Ti3SiN2 (No. 194)
functional: r2SCAN+Gutzwiller
ratio of the Gutzwiller effective mass to the band mass: 1.07
r.m.s. on-site magnetic moment per Cartesian component at the largest-moment site (Gutzwiller method): 1.518 Bohr magnetons